Computed values

Nb<sub>13</sub>Pt<sub>3</sub> (No. 202) was studied in r2SCAN meta-GGA, where its unit cell volume equals 1124 Å³ and its number of formula units Z equals 4.

Within PET-OMat-S (machine-learned potential), NaCl-type zirconium monosulfide is found to have a unit cell volume (Z = 4) of 142.8 Å³ and a volume per atom of 17.86 Å³.

PbLa<sub>2</sub>S<sub>4</sub> (No. 81) was studied in r²SCAN+rVV10, where its unit cell volume equals 675.1 Å³, its number of atoms in the cell equals 28 and its volume per atom equals 24.11 Å³.

Ba<sub>3</sub>Ho<sub>2</sub>O<sub>6</sub> (No. 139) was studied in r2SCAN meta-GGA, where its unit cell volume (Z = 2) equals 406.8 Å³.

Within r2SCAN meta-GGA, Mo<sub>4</sub>Co<sub>3</sub>Ir<sub>3</sub> (No. 156) is found to have a unit cell volume of 140.1 Å³ and a number of atoms in the cell of 10.

Sr<sub>2</sub>Pd<sub>3</sub>ZnGe<sub>4</sub> (No. 115) was studied in HSE06 hybrid DFT, where its unit cell volume equals 199.2 Å³ and its number of atoms in the cell equals 10.

Within OFR2, PdIn (No. 166) is found to have a unit cell volume (hexagonal axes) of 103.0 Å³, a number of atoms in the cell of 6 and a volume per atom of 17.16 Å³.

BaSrZnTe<sub>3</sub> (No. 62) was studied in r²SCAN+rVV10, where its unit cell volume (Z = 4) equals 822.2 Å³.

Within r2SCAN meta-GGA, Mg<sub>2</sub>SnP<sub>2</sub> (No. 164) is found to have a unit cell volume of 109.6 Å³ and a number of formula units Z of 1.

Within DFT (PBEsol), VPd<sub>2</sub>Cu (No. 65) is found to have a unit cell volume of 106.7 Å³, a number of formula units Z of 2 and a volume per atom of 13.33 Å³.

Within GFN1-xTB (tight binding), Ga<sub>2</sub>AlP<sub>3</sub> (No. 119) is found to have a unit cell volume of 265.2 Å³ and a number of atoms in the cell of 12.

Within r2SCAN meta-GGA, Pb<sub>2</sub>I<sub>3</sub>Br (No. 164) is found to have a unit cell volume of 220.4 Å³, a number of formula units Z of 1 and a volume per atom of 36.73 Å³.

Within MACE-MPA-0 (machine-learned potential), RhPt2Si (C2/m) is found to have a unit cell volume of 232.2 Å³ and a number of formula units Z of 4.

Within r2SCAN meta-GGA, CaGe<sub>6</sub>N<sub>8</sub> (No. 44) is found to have a unit cell volume (30 atoms) of 408.6 Å³.

Within DFT (PBEsol), VWO<sub>5</sub> (No. 85) is found to have a unit cell volume (Z = 2) of 191.3 Å³ and a volume per atom of 13.67 Å³.

Within PET-OMat-S (machine-learned potential), PtCu<sub>2</sub> (No. 164) is found to have a unit cell volume (Z = 1) of 39.95 Å³ and a volume per atom of 13.32 Å³.

CsKPdC<sub>2</sub> (No. 156) was studied in HSE06 hybrid DFT, where its unit cell volume (5 atoms) equals 136.9 Å³ and its volume per atom equals 27.37 Å³.

SnSrZr<sub>2</sub>O<sub>6</sub> (No. 38) was studied in DFT (PBEsol), where its unit cell volume (Z = 2) equals 286.2 Å³.

Within EAM (force field), MoCuAl10 (R-3) is found to have a unit cell volume (hexagonal axes, 36 atoms) of 593.1 Å³ and a volume per atom of 16.47 Å³.

Within r2SCAN meta-GGA, double perovskite LiBa<sub>2</sub>ReO<sub>6</sub> (No. 225) is found to have a unit cell volume of 536.0 Å³ and a number of atoms in the cell of 40.

Within rVV10, BaTeI (Immm) is found to have a unit cell volume of 526.6 Å³ and a number of formula units Z of 4.

Na<sub>2</sub>SiN<sub>2</sub> (No. 132) was studied in HSE06 hybrid DFT, where its unit cell volume (Z = 2) equals 127.3 Å³ and its volume per atom equals 12.73 Å³.

BaCaAg<sub>4</sub>Sn<sub>4</sub> (No. 65) was studied in r²SCAN+SOC, where its unit cell volume equals 516.7 Å³ and its number of atoms in the cell equals 20.

Within rev-vdW-DF2, Si<sub>5</sub>C<sub>4</sub>Ge (No. 160) is found to have a unit cell volume (hexagonal axes, 30 atoms) of 372.8 Å³.

Within DFT (PBE), Na<sub>2</sub>SbNbO<sub>6</sub> (No. 225) is found to have a unit cell volume (Z = 4) of 497.7 Å³ and a volume per atom of 12.44 Å³.

Within WC, TaW4Ru (P-3m1) is found to have a unit cell volume of 94.65 Å³, a number of formula units Z of 1 and a volume per atom of 15.77 Å³.

NaCl-type hafnium monoboride was studied in SevenNet-l3i5 (machine-learned potential), where its unit cell volume (8 atoms) equals 113.2 Å³.

Within DFT (PBEsol), PdZn (No. 166) is found to have a unit cell volume (hexagonal axes) of 84.95 Å³ and a number of formula units Z of 3.

Within EAM (force field), Co<sub>2</sub>AlNi (No. 187) (remark: doubtful: it relaxed to a cell whose proportions differ from the given one's by over 8%) is found to have a unit cell volume of 48.64 Å³ and a number of atoms in the cell of 4.

Ni2P (Fm-3m) was studied in OFR2, where its unit cell volume (12 atoms) equals 140.2 Å³.

Pt3Pd3Ag3In2Ga (Cmm2) was studied in HSEsol, where its unit cell volume (Z = 2) equals 379.9 Å³.

HfZrPt2AlBi (No. 82) was studied in PET-OMAD-S+D3(BJ) (machine-learned potential), where its unit cell volume (Z = 4) equals 486.4 Å³ and its volume per atom equals 20.27 Å³.